[SCAN] AlGaNAs (P3m1): cell volume V = 66.15 Å³, number of formula units Z = 1, volume per atom = 16.54 Å³
[PBE] Al₆Cu₆Sc (Immm): cell volume V (26 atoms) = 371.6 Å³, volume per atom = 14.29 Å³
[r2SCAN] NiGe₄ (R-3m): cell volume V (hexagonal axes, 30 atoms) = 571.5 Å³
[HSE06] Co4PtNi (P6/mmm): cell volume V (Z = 1) = 72.85 Å³
[r2SCAN] BCT-ZnO: unit-cell volume = 99.37 Å³, number of formula units Z = 4
[r2SCAN] GaIrBa₂ (Amm2): unit cell volume = 258.8 Å³, number of atoms in the cell = 8
[MACE-MPA-0 (machine-learned potential)] TaU₂ (I4/mmm): unit cell volume = 118.3 Å³, number of formula units Z = 2
[PET-OMAD-S (machine-learned potential)] Sc8Au6CdIn (C2/m): unit-cell volume (Z = 2) = 621.8 Å³
[r2SCAN+rVV10] NiBSb2 (I4/mmm): unit cell volume = 289.6 Å³, number of atoms in the cell = 16
[PBEsol] ZrGe₂ (P6/mmm): unit cell volume = 55.80 Å³, number of atoms in the cell = 3
[PBE] NiNbB₂ (Pnma): cell volume V (16 atoms) = 155.7 Å³, volume per atom = 9.730 Å³
[LDA] Sc2Cd (P63/mmc): conventional cell volume (Z = 2) = 127.0 Å³, volume per atom = 21.17 Å³